Simulation summary

Within DFT (r2SCAN), Ca₂NiPt₃Sb₄ in #115 is found to have an abs(CQ) for Ni of 2.41 MHz and a highest-frequency Ni NQR line of 1.20 MHz. Within DFT (r2SCAN), SmPdZn in #189 is found to have a maximum phonon energy of 21 meV. Li₂HgSiS₂Se₂ in #5 was studied in PET-OMat-S (machine-learned potential), where its formation enthalpy equals -0.8 eV atom⁻¹. Within hybrid DFT (HSE06), Hf₄Al₂CF in #164 is found to have a theoretical electronic band gap of 0.0 eV. Within r2SCAN+rVV10, CuMnP₂S₆ in #5 is found to have a vertical distance between the top and bottom atoms of a layer of 3.39 angstrom, a repeat distance per layer in the bulk of 6.45 angstrom and a shortest interlayer contact distance d_min of 3.67 angstrom. Au₃NbSeTe₃ in #160 was studied in DFT (PBEsol), where its compression modulus equals 33 GPa. LaCm3O4Cl4 in Amm2 was studied in hybrid DFT (HSE06), where its theoretical smallest direct band-gap energy Eg,dir equals 5.70 eV and its theoretical band gap including spin-orbit coupling equals 5.15 eV. Sr₃NiPd₈ in #160 was studied in DFT (PBEsol), where its compression modulus equals 109 GPa.